Ni16AlSn15O48 (#146) / r2SCAN+U / unit cell volume (hexagonal axes) 2645 Å³ / number of atoms in the cell 240
Y3VO6 (#73) / r2SCAN meta-GGA / unit cell volume 1098 Å³ / number of formula units Z 8
ZrCuSiAs-type LaZnAsO / r2SCAN meta-GGA / volume of the unit cell (Z = 2) 152.3 Å³
Y2Pd3AuZn10 (#8) / PET-MAD-S 1.6 (machine-learned potential) / cell volume 547.2 Å³ / number of formula units Z 2 / volume per atom 17.10 Å³
La3AgSiS7 (#173) / DFT (PBEsol) / unit cell volume (Z = 2) 530.3 Å³
Cs2WF6 (#164) / r2SCAN+U / cell volume (9 atoms) 172.2 Å³
Ti2GeO5 (P4/nmm) / r2SCAN+U / unit cell volume 252.6 Å³ / number of atoms in the cell 16
AgCuHgGeSe4 (#82) / BEEF-vdW / conventional cell volume 424.8 Å³ / number of atoms in the cell 16 / volume per atom 26.55 Å³